DFT results

Crystal, Space group, Method, Result
MgZnTe₂, P3m1, PET-OMAD-S (machine-learned potential), volume of the conventional unit cell 122.5 Å³; number of formula units Z 1; volume per atom 30.62 Å³
Sb₂WSe₆, Aea2, PBEsol, unit cell volume 948.4 Å³; number of formula units Z 4; volume per atom 26.34 Å³
Pd₄AuSn, C2, PET-OMat-S (machine-learned potential), volume of the conventional unit cell (Z = 2) 198.9 Å³
Hf₂GaC, R-3m, MS-PBEl, unit cell volume (hexagonal axes) 192.3 Å³; number of atoms in the cell 12
TaV₃N₄, Pmm2, SevenNet-0 (machine-learned potential), cell volume 76.28 Å³; number of atoms in the cell 8; volume per atom 9.535 Å³
B19 TiPt, -, PBE, volume of the conventional unit cell (Z = 2) 62.63 Å³; volume per atom 15.66 Å³
CdSc₂S₄, I-4, PET-OMAD-S+D3(BJ) (machine-learned potential), volume of the conventional unit cell 338.9 Å³; number of formula units Z 2; volume per atom 24.21 Å³
ScPaGe₂O₈, I-4m2, r2SCAN, volume of the conventional unit cell 299.3 Å³; number of formula units Z 2
Sn2TeSeO10, C2, MACE-MPA-0 (machine-learned potential), unit-cell volume 445.7 Å³; number of atoms in the cell 28; volume per atom 15.92 Å³
Rb₂MnSnCl₆, Fm-3m, r2SCAN+U+rVV10, volume of the unit cell (Z = 4) 1166 Å³; volume per atom 29.16 Å³
InBr (indium(I) bromide), Cmcm, r2SCAN, volume of the conventional unit cell (8 atoms) 260.3 Å³; volume per atom 32.54 Å³
BaCaHfTiO6, I-4, MACE-MPA-0 (machine-learned potential), cell volume V (20 atoms) 263.6 Å³
Rb₂Tl₂PdO₆, C2/m, r2SCAN, unit-cell volume (22 atoms) 370.9 Å³
BaGaN, P4/nmm, HSE06, unit-cell volume 132.5 Å³; number of atoms in the cell 6
TaGeSe₂, P6₃/mmc, SevenNet-l3i5 (machine-learned potential), volume of the conventional unit cell (Z = 2) 177.4 Å³; volume per atom 22.18 Å³
Rb₂AsCl₃F₂, P-1, r2SCAN+rVV10, unit cell volume (24 atoms) 575.8 Å³
Tm2CuO4, Cmce, r2SCAN+U, unit cell volume (28 atoms) 336.0 Å³; volume per atom 12.00 Å³
Li₂PbGeO₄, I-42m, r2SCAN, conventional cell volume 193.4 Å³; number of atoms in the cell 16
Ni₂Nb₄S₈TeSe₃, P1, rVV10, unit cell volume 374.9 Å³; number of formula units Z 1; volume per atom 20.83 Å³
tiemannite (mercury selenide), -, "PET-MAD (a learned potential that was trained on r2SCAN), at its own relaxed structure and not DFT's", volume of the unit cell (8 atoms) 238.2 Å³
K₅Co₂Fe₃O₁₀, I-42d, r2SCAN+U, cell volume (Z = 4) 1226 Å³
CuGaSSe, Pmm2, PET-OMAD-S (machine-learned potential), cell volume V 79.23 Å³; number of atoms in the cell 4
CuPS, Pbcn, r2SCAN, volume of the unit cell (Z = 8) 414.5 Å³
Na₂TaNbO₆, Fm-3m, r2SCAN, volume of the conventional unit cell 492.3 Å³; number of formula units Z 4; volume per atom 12.31 Å³
C₁₂Cl₈N₄S₂, C2/m, PET-OMAD-S+D3(BJ) (machine-learned potential), cell volume V (Z = 2) 830.0 Å³
BaGaH5, P21, PBEsol, conventional cell volume (Z = 2) 184.8 Å³
AuNiIn₂, P3m1, PET-OMat-S (machine-learned potential), unit cell volume (Z = 1) 80.25 Å³
Sr₃Ga₂N₄, Pnna, HSE06, volume of the unit cell (36 atoms) 579.6 Å³; volume per atom 16.10 Å³
Mg₂Hg₃SeSTe₃, C222₁, r2SCAN, cell volume (40 atoms) 1264 Å³
TlBiO₂, C2/c, r2SCAN, volume of the conventional unit cell (16 atoms) 350.9 Å³; volume per atom 21.93 Å³
LiHgBiF₆, P3, r2SCAN, unit cell volume 110.0 Å³; number of formula units Z 1
Mn₃Fe₈AlS₁₆, Pm, r2SCAN, unit-cell volume 499.2 Å³; number of formula units Z 1